Computed values

| Crystal | Space group | Case | Theory | Remark | Result |
|---|---|---|---|---|---|
| Ni6IrCu2 | No. 12 | - | DFT (r2SCAN) | - | magnetic moment 0.44 μ_B/atom |
| Sr3Te2S | No. 139 | Li dopant on a Sr site (LiSr), Wyckoff site 2a, x = 0, y = 0, z = 0 | r²SCAN+rVV10 with HSE06 band edges | further charges may be stable | emission bandwidth at 300 K for electron capture by a center of charge 0 0.37 eV |
| C10H22O4SeSn2 | No. 2 | - | r²SCAN + SOC | - | SOC-induced valence-band spin splitting 0.00 meV; valence-band spin-splitting constant 0.00 eV Å; magnitude of the conduction-band spin splitting 0.00 meV; spin-splitting parameter α of the conduction band 0.00 eV Å |
| AgBiSbS4 | Imma | - | r²SCAN+rVV10 | - | interband imaginary permittivity ε″ at 0.5 eV 5.2; interband imaginary permittivity ε″ at 0.75 eV 4.7; interband imaginary permittivity ε″ at 1 eV 0.78; interband imaginary permittivity ε″ at 1.25 eV 1.7; interband imaginary permittivity ε″ at 1.5 eV 1.6; interband imaginary permittivity ε″ at 2 eV 2.7 |
| TiMn2Fe | F-43m | - | DFT (r2SCAN) | - | local magnetic moment on Ti 0.18 μ_B; local magnetic moment on Fe 1.34 μ_B |
| dehydroxylated pyrophyllite (Al2Si4O11) | - | Al-on-Si antisite (AlSi), Wyckoff site 2i, x = 0.41, y = 0.14, z = 0.3 | hybrid DFT (HSE06) | further charges may be stable | trap level E_t − E_v (0/-) 0.91 eV; trap depth E_c − E_t (0/-) 5.20 eV |
| Ni3N | P6322 | +1% biaxial strain in the (10-10) plane | PBEsol+DMFT | - | max. long-lived d moment (PM state) 0.098 μ_B; largest instantaneous d-shell moment m_inst 1.074 μ_B; quasiparticle mass renormalization 1.554 |
| Hf3SnN | No. 63 | - | DFT (r2SCAN) | - | volume 17.6 Å³ per atom |